First-principles data

Crystal & Symmetry & System & Theory & Calculated band gap [eV] \\
\hline
IrRu5 & Cmmm & -2% biaxial strain in the (001) plane & DFT (r2SCAN) & 0.0 \\
Mg₂CdHgS₂Se₂ & Pmm2 & ε_biax = +3% in the (010) plane, all other strains zero & DD-r2SCANH+SOC & 2.4 \\
AuCu₃Al₂ intermetallic & I4₁/amd & (001) facet, film 5.7 angstroms in thickness & BLYP & 0.0 \\
CsBiF₄ (cesium bismuth fluoride) & Cmcm & - & hybrid DFT (HSE06) & 4.7 \\
Sr₃Rh₂Pd₂Sb₄ (strontium rhodium palladium antimonide) & P-3m1 & - & hybrid DFT (HSE06) & 0.0 \\
AuIrTe4 & P2/m & - & hybrid DFT (HSE06) & 0.0 \\
GeSiTe₃ & P-31m & - & hybrid DFT (HSE06) & 0.0 \\
Ca2YO3 & P-3m1 & - & DFT-PBEsol & 0.0 \\
CsKRuI₆ (cesium potassium ruthenium iodide) & R-3m & superlattice, 2/2 stacking & PBEsol+DMFT & 0.0 \\
Cs₂Gd₆N₂Te₇ & C2/m & - & hybrid DFT (HSE06) & 1.4 \\
CaAg₂Te₂ (calcium silver telluride) & P-3m1 & - & WC & 1.0 \\
Hf₂RuSi₂ (hafnium ruthenium silicide) & P4/mbm & - & DFT (r2SCAN) & 0.0 \\